First-principles data

Q: What does r2SCAN give for CuNi2Y (space group R-3m)?
A: The energy above hull (E_hull) is 86 meV per atom, the cohesive energy per atom is 4.56 eV/atom, the DOS(E_F) is 0.47 per eV per atom, the band-structure Sommerfeld coefficient γ_band is 4.44 mJ/(mol K²) and the density is 7.03 g/cm^3.

Q: What does r2SCAN give for BiNi2Y5 (space group I4/mcm)?
A: The vib. entropy (50 K) is 56.0 J/(mol K), the vib. entropy (100 K) is 147.2 J/(mol K), the vib. entropy (200 K) is 269.6 J/(mol K), the vib. entropy (298 K) is 346.4 J/(mol K), the vib. entropy (600 K) is 484.0 J/(mol K) and the vib. entropy (1000 K) is 585.6 J/(mol K).

Q: What does PBEsol+DMFT give for La2Ni4AsPN2 (space group Amm2)?
A: The Sommerfeld parameter γ is 20.49 mJ/(mol K²).

Task: estimate the r2SCAN result for ordered ScGa1.5Al1.5 (space group Pmmm).
Answer: energy above hull (E_hull) 0.0 meV per atom, cohesive energy per atom 3.92 eV/atom, DOS(E_F) 0.32 per eV per atom, band-structure Sommerfeld coefficient γ_band 3.04 mJ/(mol K²) and density 4.69 g/cm^3